Simulation summary

## Pb2Mg3S4Se (#160)
HSE06 results
computed smallest direct gap: 1.809 eV